Q: What does SevenNet-0 (machine-learned potential) give for Ba2FeTaO6 (P4/mmm) (remark: not the ground state)?
A: The unit cell volume (10 atoms) is 139.2 Å³.

Q: What does HSE12 give for VPb2 (P6222) (remark: not the ground state)?
A: The unit cell volume (Z = 3) is 233.3 Å³ and the volume per atom is 25.92 Å³.

Q: What does PET-OMat-S (machine-learned potential) give for In2AlSb3 (P3m1)?
A: The unit cell volume (Z = 1) is 206.0 Å³.

Q: What does r2SCAN+rVV10 give for CH3CsN2O (P212121)?
A: The unit cell volume is 402.9 Å³, the number of atoms in the cell is 32 and the volume per atom is 12.59 Å³.

Task: estimate the r2SCAN result for La2Ga3Al3 (Pm).
Answer: unit cell volume (8 atoms) 175.8 Å³

Q: What does PBEsol give for bcc Ag?
A: The unit cell volume (2 atoms) is 33.49 Å³.

Task: estimate the r2SCAN result for Hf4CuZn3 (P4/mmm).
Answer: unit cell volume (8 atoms) 139.3 Å³ and volume per atom 17.41 Å³

Q: What does optB88-vdW give for W3Zn2CdAl6 (Fmmm)?
A: The unit cell volume is 748.6 Å³ and the number of formula units Z is 4.

Q: What does PBEsol give for Mg2Y3In (P-3m1)?
A: The unit cell volume (6 atoms) is 155.9 Å³ and the volume per atom is 25.98 Å³.

Q: What does r2SCAN give for Re2Tc5Os2Ge (Amm2)?
A: The unit cell volume is 284.4 Å³ and the number of formula units Z is 2.

Task: estimate the r2SCAN+rVV10 result for In4As2S3 (Cmc21).
Answer: unit cell volume (Z = 4) 916.6 Å³

Q: What does PBE+D3(BJ) give for LaYC2I2 (Cm)?
A: The unit cell volume is 309.6 Å³ and the number of formula units Z is 2.

Task: estimate the r2SCAN+U result for SrLaTi2O6 (Pc).
Answer: unit cell volume 244.6 Å³ and number of atoms in the cell 20

Task: estimate the r2SCAN result for CrTaO4 (I41md).
Answer: unit cell volume (Z = 4) 260.6 Å³ and volume per atom 10.86 Å³

Q: What does r2SCAN+rVV10 give for TaVFe (Imma)?
A: The unit cell volume is 162.3 Å³, the number of atoms in the cell is 12 and the volume per atom is 13.52 Å³.

Q: What does PET-OMat-S+D3(BJ) (machine-learned potential) give for In8Te2Se3S3 (P3m1)?
A: The unit cell volume is 471.6 Å³ and the number of atoms in the cell is 16.

Task: estimate the r2SCAN+U result for Tl3CdFe2F9 (C2).
Answer: unit cell volume (Z = 2) 462.3 Å³ and volume per atom 15.41 Å³

Q: What does r2SCAN+rVV10 give for Li2CaPbBr6 (R3)?
A: The unit cell volume (hexagonal axes) is 843.0 Å³ and the number of formula units Z is 3.

Task: estimate the r2SCAN+U+rVV10 result for VMo3O6 (R3).
Answer: unit cell volume (hexagonal axes, 30 atoms) 343.8 Å³ and volume per atom 11.46 Å³

Task: estimate the r2SCAN result for Ba4Au2O (I4/mmm).
Answer: unit cell volume 469.5 Å³ and number of formula units Z 2

Task: estimate the BKS (force field) result for low quartz (SiO2).
Answer: unit cell volume 114.5 Å³, number of formula units Z 3 and volume per atom 12.72 Å³

Q: What does r2SCAN give for Cr2VS3 (P63/mcm)?
A: The unit cell volume is 191.5 Å³ and the number of atoms in the cell is 12.

Q: What does r2SCAN give for Ga2Nb5N4 (P-6m2)?
A: The unit cell volume is 138.1 Å³ and the number of formula units Z is 1.

Q: What does r2SCAN give for In3AlAs4 (Cmmm)?
A: The unit cell volume is 349.6 Å³, the number of formula units Z is 2 and the volume per atom is 21.85 Å³.

Q: What does PBEsol give for Ag4AsH (R-3m)?
A: The unit cell volume (hexagonal axes, Z = 3) is 275.2 Å³.

Q: What does r2SCAN give for Zr3In2Zn (P4/mmm)?
A: The unit cell volume (Z = 1) is 124.3 Å³ and the volume per atom is 20.72 Å³.

Q: What does r2SCAN give for Pb2Zn3S2Se3 (R3m)?
A: The unit cell volume (hexagonal axes) is 798.9 Å³, the number of atoms in the cell is 30 and the volume per atom is 26.63 Å³.

Task: estimate the r2SCAN result for KCoCrF6 (I-4m2).
Answer: unit cell volume (Z = 2) 244.4 Å³ and volume per atom 13.58 Å³

Task: estimate the r2SCAN result for MnNi2 (Cmmm).
Answer: unit cell volume (Z = 4) 138.0 Å³ and volume per atom 11.50 Å³

Q: What does r2SCAN give for Pt2CuAl (P2/m)?
A: The unit cell volume (4 atoms) is 56.71 Å³ and the volume per atom is 14.18 Å³.

Q: What does r2SCAN give for CoPt3O6 (Cmmm)?
A: The unit cell volume is 222.8 Å³ and the number of formula units Z is 2.

Task: estimate the PET-OMAD-S (machine-learned potential) result for ordered W0.75Mo0.25O3 (Cm).
Answer: unit cell volume 446.4 Å³ and number of atoms in the cell 32